DFT results

VO(PO<sub>4</sub>) (vanadyl phosphate) (C2/m)
functional: r2SCAN+rVV10
gap slope with pressure: 22.7 meV/GPa
calculated gap slope with log volume: -1.39 eV
calculated least direct gap slope with log volume: -1.46 eV
hydrostatic bulk modulus: 61.4 GPa

RuSrSb<sub>2</sub>(100) (P4/nmm), 6.5 Å film
functional: PBEsol
work function: 3.48 eV